DFT-r2SCAN gives Ag2Pd9Y in P4/mmm a closest Pd–Ag contact distance of 2.78 angstrom, a shortest Pd–Pd distance of 2.79 angstrom and a closest Y–Pd contact distance of 2.84 angstrom.